Hf2MgO5 (space group #63), hafnium vacancy defect
functional: r2SCAN with HSE06 band edges
number of unpaired electrons in the +2 charge state: 2
number of unpaired electrons in the +1 charge state: 1
number of unpaired electrons in the 0 charge state: 0.00
number of unpaired electrons in the -1 charge state: 1
number of unpaired electrons in the -2 charge state: 0.00
number of unpaired electrons in the -3 charge state: 1

CsErZnSe3 (space group Cmcm), Zn vacancy
functional: r2SCAN+rVV10 with HSE06 band edges
number of unpaired electrons in the +2 charge state: 0.00
number of unpaired electrons in the 0 charge state: 0.00
number of unpaired electrons in the -1 charge state: 1
number of unpaired electrons in the -2 charge state: 0.00

AgLaBaSe2S (space group #63), fluorine dopant on a sulfur site
functional: r2SCAN+rVV10 with HSE06 band edges
number of unpaired electrons in the +1 charge state: 0.00
number of unpaired electrons in the 0 charge state: 1
number of unpaired electrons in the -1 charge state: 0.00

Ga2CuAsTe2 (space group #119), arsenic vacancy defect
functional: r2SCAN+rVV10 with HSE06 band edges
number of unpaired electrons in the +1 charge state: 0.00
number of unpaired electrons in the -1 charge state: 0.00
number of unpaired electrons in the -2 charge state: 1
number of unpaired electrons in the -3 charge state: 0.00